Calculated properties

With r²SCAN, we obtain for Na$_{3}$PaF$_{8}$ (sodium octafluoroprotactinate(V)) [I4/mmm] a unit-cell volume (Z = 2) of 318.0 Å³.
With LDA, we obtain for chalcopyrite zinc tin arsenide [I-42d] a unit-cell volume (16 atoms) of 398.5 Å³.